Computed values

Crystal	Space group	Case	Functional	Remark	Result
SbAs2	C2/m	-	r2SCAN+rVV10	-	C44 10.5 GPa; C55 30.0 GPa; C66 54.4 GPa; C15 -10.3 GPa; C25 3.1 GPa; C35 -32.0 GPa
SmSnF$_{7}$	P2$_{1}$/c	-	r²SCAN	without LO-TO splitting	highest phonon wavenumber at q = 0 (without LO–TO splitting) 647 cm⁻¹
V2Ru5GaB2	P4/mbm	-	r²SCAN	-	EFG V$_{zz}$ (V) 2.83 ×10²¹ V/m²; EFG asymmetry parameter η at the V site 0.34; V quadrupolar coupling constant C$_Q$ (absolute value) 3.55 MHz; highest pure quadrupole resonance frequency of vanadium 0.753 MHz; EFG V$_{zz}$ (Ga) 2.56 ×10²¹ V/m²; EFG asymmetry parameter η at the Ga site 0.00
O$_9$P$_3$V	Cc, no. 9	-	r2SCAN+U	-	P–O nearest-neighbor distance 1.48 angstrom; V–O nearest-neighbor distance 1.99 angstrom
(112) CrFe$_2$Rh surface	I4/mmm, no. 139	CrFe$_2$Rh-terminated, with CrFe$_2$Rh beneath	r²SCAN	-	Cr magnetic moment (topmost sites, within atomic spheres) 3.47 Bohr magnetons; Rh magnetic moment (topmost sites, within atomic spheres) 0.53 Bohr magnetons; Fe magnetic moment (topmost sites, within atomic spheres) 3.13 Bohr magnetons
Au$_5$Pt$_5$Sr$_2$	Pmmm, no. 47	-	r²SCAN	-	calculated band-gap energy 0.00 eV
LaMgSn$_6$	P4/mmm, no. 123	-	r²SCAN	-	mean La Bader volume 23.4 Å^3; mean Mg Bader volume 8.0 Å^3; mean Sn Bader volume 30.2 Å^3
Ir$_3$Mn$_2$Rh$_4$	C2/m, no. 12	-	r²SCAN	-	atomic volume 13.8 Å3/atom